Simulation summary

compound  space group  system  functional  remark  electronic heat capacity coefficient γ [mJ/(mol K²)]  experiment
Ni2 Sb1 Zr2  -  film with its surfaces parallel to the (100) planes, thickness: approx. 10 Å, indexing: ordered cell  PBEsol+DMFT  -  7.315  -
tetragonal Co2 Ta1 Ti1  P4/mmm, tetragonal  1/1 superlattice  PBEsol+DMFT  -  23.772  -
orthorhombic C4 Hf1 Nb1 Ta2  Pmm2, orthorhombic  -  PBEsol+DMFT  -  6.632  -
tetragonal Nb1 Pt5 Zn2  I4/mmm, tetragonal  -  PBEsol+DMFT  -  8.632  -
trigonal Ba1 O6 Ru1 Ti1  P-31m, trigonal  -  PBEsol+DMFT  -  10.323  -
orthorhombic Al6 Co3 Ir3 Ta4  Fmm2, orthorhombic  Fmm2 site ordering, fraction of unlike pairs = 50%  PBEsol+DMFT  -  57.02  -
tetragonal Fe3 Mn1 Zr4  P4/mmm, tetragonal  -  PBEsol+DMFT  -  20.136  -
β-titanium(III) bromide (TiBr3)  P63/mcm, hexagonal  pressurized to 3 GPa  PBEsol+DMFT  -  11.432  -
tetragonal Rh1 Sn2  I4/mcm, tetragonal  (110) in-plane biaxial strain of -2%  PBEsol+DMFT  -  2.892  -
As5 Sc4 Ti1  -  film with its surfaces parallel to the (100) planes, approx. thickness: 8 Å, orientation: {310} (parent cubic basis), substitution: Mg for outermost Sc  PBEsol+DMFT  -  2.60  -
WC-type NbN  P-6m2  +4.5% shear strain between [11-20] and [1-100]  PBEsol+DMFT  -  0.322  unstrained NbN (phase not stated): Sommerfeld coefficient 2.6 mJ/(mol K²) (low-temperature specific heat)
hexagonal C1 Ge1 V2  P63/mmc, hexagonal  -  PBEsol+DMFT  -  8.116  Sommerfeld coefficient 19 mJ/(mol K²) (MAX phase, low-temperature heat capacity)
tetragonal Ni2 Pd1 Tl1  P4/mmm, tetragonal  -  PBEsol+DMFT  -  34.712  -
PdNi2Ga  P4/mmm  on the lattice of PdNi2Al  PBEsol+DMFT  -  24.952  -
cubic Li1 Ni2 Si1  Fm-3m, cubic  -  PBEsol+DMFT  -  6.000  -
rhombohedral Co2 Ga4 Ru1 Y1  R-3m, rhombohedral  -  PBEsol+DMFT  -  11.464  -
hexagonal Ga3 Pd2 Sc3 Si1  P-62m, hexagonal  -  PBEsol+DMFT  -  6.408  -
cubic Cr4 Hf1 Ti1  F-43m, cubic  -  PBEsol+DMFT  -  9.282  -
tetragonal Ag4 Pd4 Pt1  I4/mmm, tetragonal  -1% strain applied along the [001] axis  PBEsol+DMFT  -  9.720  -
tetragonal Au1 Fe1 Y2  P4/mmm, tetragonal  (001) in-plane biaxial strain of -0.75%  PBEsol+DMFT  -  12.832  -
tetragonal Co1 Pt2  I4/mmm, tetragonal  -  PBEsol+DMFT  -  51.12  -
BaCa2LaNi  P4/mmm  -  PBEsol+DMFT  -  9.515  -
hexagonal Al1 Au1 C2 Nb4  P-6m2, hexagonal  -  PBEsol+DMFT  -  7.720  -
orthorhombic Fe5 Si1 Sn2  Cmmm, orthorhombic  -  PBEsol+DMFT  not the ground state  64.120  -